{"compound": "La2Ni3ZnGa4", "space_group": "P-4m2", "method": "DFT-r2SCAN", "energy above hull [meV/atom]": 35, "cohesive energy [eV/atom]": 4.02, "states at Fermi level [per eV per atom]": 0.77, "unenhanced Sommerfeld coefficient [mJ/(mol K²)]": 18.2, "density [g/cm³]": 7.41}
{"compound": "Ba2RuZnO6", "space_group": "Fm-3m", "system": "-2% axial strain in the [111] direction", "method": "PBEsol+DMFT", "remark": "not the ground state", "electronic heat capacity coefficient γ [mJ/(mol K²)]": 47.68}
{"compound": "K3SbS3", "space_group": "P213", "method": "r²SCAN+rVV10", "isochoric heat capacity (50 K) [J/(mol K)]": 68.6, "isochoric heat capacity (100 K) [J/(mol K)]": 121.1, "isochoric heat capacity (200 K) [J/(mol K)]": 156.1, "isochoric heat capacity (298 K) [J/(mol K)]": 165.2, "isochoric heat capacity (600 K) [J/(mol K)]": 172.2, "isochoric heat capacity (1000 K) [J/(mol K)]": 173.6}
{"compound": "LaAu3Zn5", "space_group": "Pnma", "method": "PET-MAD, harmonic, on a structure that the potential relaxed and DFT didn't", "ratio of the lowest phonon gap's upper edge to its lower (1 if there is no gap) by a learned potential": 1, "zero-point energy by a learned potential [meV per atom]": 19.9, "vibrational entropy at 298 K by a learned potential [J/(mol K)]": 401.4}
{"compound": "Mg2CuGaS4", "space_group": "I-42m", "method": "DFT-PBEsol", "lowest optical phonon at the zone centre (negative if imaginary) [cm⁻¹]": 87.81, "mean electronic relative permittivity": 5.918, "mean linear thermal expansion coefficient at 300 K [10⁻⁶/K]": 5.664, "mean Grüneisen parameter at 300 K": 0.662, "heat capacity at constant pressure at 300 K [J/(mol K)]": 177.76, "entropy at 298.15 K [J/(mol K)]": 225.28}
{"compound": "Co7B3", "space_group": "P6_3mc", "method": "DFT-r2SCAN", "energy above hull [meV/atom]": 38, "cohesive energy [eV/atom]": 5.30, "states at Fermi level [per eV per atom]": 0.50, "unenhanced Sommerfeld coefficient [mJ/(mol K²)]": 11.8, "density [g/cm³]": 8.22}
{"compound": "Ca2Pd3", "space_group": "Immm", "method": "DFT-r2SCAN", "energy above hull [meV/atom]": 7, "cohesive energy [eV/atom]": 3.98, "states at Fermi level [per eV per atom]": 0.31, "unenhanced Sommerfeld coefficient [mJ/(mol K²)]": 3.65, "density [g/cm³]": 6.33}
{"compound": "Ba2OS", "space_group": "Pmn2_1", "method": "r²SCAN+rVV10", "isochoric heat capacity (50 K) [J/(mol K)]": 36.4, "isochoric heat capacity (100 K) [J/(mol K)]": 67.2, "isochoric heat capacity (200 K) [J/(mol K)]": 88.8, "isochoric heat capacity (298 K) [J/(mol K)]": 94.4, "isochoric heat capacity (600 K) [J/(mol K)]": 98.4, "isochoric heat capacity (1000 K) [J/(mol K)]": 99.2}
{"compound": "Sr3Fe3TaSi2O14", "space_group": "P321", "method": "r²SCAN+U", "vibrational entropy (50 K) [J/(mol K)]": 44, "vibrational entropy (100 K) [J/(mol K)]": 140, "vibrational entropy (200 K) [J/(mol K)]": 324, "vibrational entropy (298 K) [J/(mol K)]": 476, "vibrational entropy (600 K) [J/(mol K)]": 812, "vibrational entropy (1000 K) [J/(mol K)]": 1088}
{"compound": "SrAgAu2Al2", "space_group": "P-3m1", "method": "DFT-r2SCAN", "energy above hull [meV/atom]": 29, "cohesive energy [eV/atom]": 3.67, "states at Fermi level [per eV per atom]": 0.26, "unenhanced Sommerfeld coefficient [mJ/(mol K²)]": 3.66, "density [g/cm³]": 8.41, "formation energy with spin-orbit coupling [eV/atom]": -0.572}
{"compound": "La6Co3Ga", "space_group": "P2_1/m", "method": "DFT-r2SCAN", "energy above hull [meV/atom]": 149, "cohesive energy [eV/atom]": 4.11, "states at Fermi level [per eV per atom]": 0.79, "unenhanced Sommerfeld coefficient [mJ/(mol K²)]": 18.5, "density [g/cm³]": 6.50}
{"compound": "DyCuS2", "space_group": "Pnma", "method": "DFT-r2SCAN", "vibrational entropy (50 K) [J/(mol K)]": 18.4, "vibrational entropy (100 K) [J/(mol K)]": 50.0, "vibrational entropy (200 K) [J/(mol K)]": 101.6, "vibrational entropy (298 K) [J/(mol K)]": 137.6, "vibrational entropy (600 K) [J/(mol K)]": 204.4, "vibrational entropy (1000 K) [J/(mol K)]": 254.8}
{"compound": "Ti5Sn2N3", "space_group": "R-3m", "method": "DFT-r2SCAN", "energy above hull [meV/atom]": 26, "cohesive energy [eV/atom]": 5.73, "states at Fermi level [per eV per atom]": 0.67, "unenhanced Sommerfeld coefficient [mJ/(mol K²)]": 15.7, "density [g/cm³]": 6.48, "formation energy with spin-orbit coupling [eV/atom]": -1.303}
{"compound": "Co2Pd6Cu", "space_group": "P-6m2", "method": "DFT-r2SCAN", "energy above hull [meV/atom]": 74, "cohesive energy [eV/atom]": 4.19, "states at Fermi level [per eV per atom]": 0.84, "unenhanced Sommerfeld coefficient [mJ/(mol K²)]": 17.73, "density [g/cm³]": 10.77}
{"compound": "hydroxylborite (Mg3(BO3)(OH)3)", "method": "DFT-r2SCAN", "vibrational entropy (50 K) [J/(mol K)]": 3, "vibrational entropy (100 K) [J/(mol K)]": 22, "vibrational entropy (200 K) [J/(mol K)]": 90, "vibrational entropy (298 K) [J/(mol K)]": 159, "vibrational entropy (600 K) [J/(mol K)]": 322, "vibrational entropy (1000 K) [J/(mol K)]": 463}
{"compound": "ScCoGe2", "space_group": "Pbam", "method": "DFT-r2SCAN", "energy above hull [meV/atom]": 6, "cohesive energy [eV/atom]": 4.65, "states at Fermi level [per eV per atom]": 0.37, "unenhanced Sommerfeld coefficient [mJ/(mol K²)]": 3.52, "density [g/cm³]": 6.79}